Within PET-MAD-S 1.6 (machine-learned potential), ordered YTe0.5S0.5 (P63/mmc) is found to have a bulk modulus of 71 GPa. Within PET-OMat-S (machine-learned potential), Co2FeMnSi2 (Pmc21) ((1,1) superlattice) is found to have a bulk modulus of 162 GPa.